Simulation summary

r2SCAN+rVV10 gives hexagonal BeO (beryllium oxide) in P6_3/mmc, #194 a magnetic moment of 0.00 Bohr magnetons per atom.
VASP (PBE+U) gives the W(100)/MnO/MnO stack at a strain of −2% a surface work function of 2.85 eV, an energy of ordering of -30.6 meV, a film stress–thickness product of -2.67 N/m and a work of separation (WoS) of 2.76 J/m².